r2SCAN+rVV10 predicts that rhombohedral Br8 Cs3 Pb1 Tl3 in #166 has a Vzz at the Cs nucleus of -6.70 ×10²¹ V/m², an EFG asymmetry (Cs) of 0.15, a modulus of the cesium nuclear quadrupole coupling e²Qq/h of 0.556 MHz, a highest pure quadrupole resonance frequency of cesium of 0.119 MHz, a Vzz at the Tl nucleus of 4.22 ×10²¹ V/m² and an EFG asymmetry (Tl) of 0.25.

r2SCAN+U predicts that monoclinic Ca1 Nb1 O6 W1 in #7 has a Vzz at the Ca nucleus of 2.75 ×10²¹ V/m², an EFG asymmetry (Ca) of 0.81, a modulus of the calcium nuclear quadrupole coupling e²Qq/h of 2.71 MHz, a highest pure quadrupole resonance frequency of calcium of 0.540 MHz, a Vzz at the Nb nucleus of -8.19 ×10²¹ V/m² and an EFG asymmetry (Nb) of 0.16.